| Crystal | Case | Functional | Cleavage energy [meV/Å²] | Mean of the two principal surface stresses (tension positive) [N/m] |
|---|---|---|---|---|
| CdI2-type silicon disulfide(0001) surface | terminated by S over Si | r2SCAN+rVV10 | 18.9 | -0.1 |